First-principles data

DFT (PBEsol) gives hexagonal Na2PtPb [P6_3/mmc] a cell volume V (Z = 2) of 183.4 Å³.

r2SCAN meta-GGA gives MgCdZnO3 [P21] a volume of the conventional unit cell (Z = 2) of 157.1 Å³.

MACE-MPA-0 (machine-learned potential) predicts that tetragonal CaPbTeS [P4/mmm] has a unit cell volume (Z = 1) of 121.0 Å³.

r2SCAN meta-GGA gives orthorhombic PtGe2 (platinum digermanide) [Pnnm] a conventional cell volume (6 atoms) of 106.4 Å³.

r2SCAN meta-GGA gives Ba3Pd2Ag [R-3c] a unit cell volume (hexagonal axes) of 1183 Å³ and a number of atoms in the cell of 36.

r2SCAN meta-GGA gives cubic CsScO2 [Fd-3m] a conventional cell volume (Z = 8) of 732.5 Å³.

DFT (PBE) gives rhombohedral Fe4Co8ZnGe3 [R-3m] a conventional cell volume (hexagonal axes) of 563.5 Å³ and a number of atoms in the cell of 48.

DFT-LDA predicts that wurtzite indium nitride [P6_3mc] has a volume of the conventional unit cell (4 atoms) of 59.78 Å³.

r2SCAN meta-GGA gives tetragonal TiNbO4 [P-42_1m] (remark: doubtful) a unit-cell volume (12 atoms) of 134.2 Å³ and a volume per atom of 11.19 Å³.

r2SCAN+rVV10 predicts that tetragonal SrCa2YbSb2O [I4mm] has a cell volume (Z = 2) of 366.2 Å³ and a volume per atom of 26.16 Å³.

SevenNet-0 (machine-learned potential) gives Mn3Fe7Ni2Pd2 [P4mm] a cell volume of 163.0 Å³ and a number of atoms in the cell of 14.

DFT (PBE) predicts that wurtzite SiGe [P63mc] has a cell volume V (4 atoms) of 88.30 Å³.

AM05 gives cubic ZrRuSe [F-43m] a cell volume V (12 atoms) of 219.1 Å³.

DFT-LDA predicts that tetragonal MgCuZnCdSe4 [I-4] has a unit cell volume of 376.5 Å³ and a number of formula units Z of 2.

DFT (PBEsol) gives monoclinic Cu4Sn3SiP8 [C2] a volume of the conventional unit cell of 635.9 Å³ and a number of formula units Z of 2.

DFT (PBEsol) predicts that tetragonal La2Pd4GeSb3 [P-4m2] has a volume of the unit cell (Z = 1) of 214.4 Å³ and a volume per atom of 21.44 Å³.

r2SCAN+rVV10 gives orthorhombic La(CO3)(OH) (lanthanum carbonate hydroxide) [P2_12_12_1] a unit cell volume (28 atoms) of 315.0 Å³.

r2SCANh gives Zn2SnGeN4 [Pmn21] a unit cell volume of 196.0 Å³ and a number of formula units Z of 2.

r2SCAN+rVV10 predicts that PtBiSb [P213] has a unit-cell volume (12 atoms) of 289.2 Å³.

PET-OMat-S (machine-learned potential) predicts that hexagonal UPtPb [P-62m] has a volume of the conventional unit cell (Z = 3) of 210.7 Å³.

r2SCAN+D3(BJ) predicts that monoclinic LiVF6 [C2/m] has a conventional cell volume of 196.3 Å³, a number of formula units Z of 2 and a volume per atom of 12.27 Å³.

HSEsol predicts that rhombohedral TlCaF3 [R3c] has a unit-cell volume (hexagonal axes) of 516.6 Å³ and a number of formula units Z of 6.

r2SCAN meta-GGA gives tetragonal WFe2P [I-42m] a volume of the conventional unit cell (Z = 8) of 407.4 Å³.

r2SCAN+U predicts that BaNiO3 [Pm-3m] has a unit cell volume (Z = 1) of 62.35 Å³ and a volume per atom of 12.47 Å³.